Task: estimate the r²SCAN result for Sn5ZnS3Se3 (space group R3).
Answer: ρ 4.449 g/cm³, average nearest-neighbor distance ⟨dNN⟩ 2.605 angstrom, a-axis lattice constant 8.412 angstrom, unit-cell parameter c 18.12 angstrom and mean bond length between the Sn site and its 4 nearest neighbours 2.861 angstrom

Task: estimate the r²SCAN result for VO2 (space group P42nm).
Answer: ρ 4.71 g/cm³, decomposition energy ΔEd (compound minus competing phases) 9 meV atom⁻¹, cohesion energy 6.08 eV per atom and electronic DOS g(EF) 0.31 per eV per atom
In experiments on VO2 (P21/c), the density is 4.65 g/cm³. In experiments on VO2 (monoclinic, P21/c), the cohesive energy is 5.9241 eV per atom (0 K).

Q: What does r2SCAN+rVV10 give for amorphous Se52Te21As18P9 (remark: a learned potential made the glass)?
A: The mass density is 4.60 g/cm³.

Q: What does HSE give for CdZn5STe3Se2 (space group Pm)?
A: The ρ is 5.328 g/cm³, the average nearest-neighbor distance ⟨dNN⟩ is 2.513 angstrom, the a-axis lattice constant is 7.289 angstrom, the unit cell dimension b is 4.194 angstrom, the unit-cell parameter c is 10.32 angstrom and the β (conventional cell) is 90.34 deg.

Q: What does r²SCAN give for La2Y2As3S (space group Cmmm)?
A: The ρ is 5.58 g/cm³, the decomposition energy ΔEd (compound minus competing phases) is 70 meV atom⁻¹, the cohesion energy is 5.39 eV per atom and the electronic DOS g(EF) is 0.24 per eV per atom.

Task: estimate the r²SCAN result for Ca4Ru (space group Pm-3m).
Answer: ρ 2.508 g/cm³, average nearest-neighbor distance ⟨dNN⟩ 3.017 angstrom, a-axis lattice constant 5.573 angstrom and mean bond length between the Ru site and its 6 nearest neighbours 2.786 angstrom

Q: What does r2SCAN+rVV10 give for Zr4NiPd3P4 (space group Fmm2)?
A: The ρ is 6.305 g/cm³, the average nearest-neighbor distance ⟨dNN⟩ is 2.442 angstrom, the a-axis lattice constant is 6.860 angstrom, the unit cell dimension b is 7.177 angstrom, the unit-cell parameter c is 18.54 angstrom and the mean distance between the P site and its first-shell neighbors is 2.368 angstrom.

Task: estimate the r²SCAN result for TaV2W3C3 (space group P3m1).
Answer: ρ 13.23 g/cm³, average nearest-neighbor distance ⟨dNN⟩ 2.085 angstrom, a-axis lattice constant 3.013 angstrom, unit-cell parameter c 13.89 angstrom and mean bond length between the V site and its 3 nearest neighbours 2.035 angstrom